Computed values

compound & symmetry & theory & result \\
\hline
NbV2Ge6 & No. 21 & r²SCAN & total magnetic moment 0.97 μB per formula unit \\
Zn3(BO3)2 & No. 2 & r²SCAN & total magnetic moment per formula unit 0.00 μB \\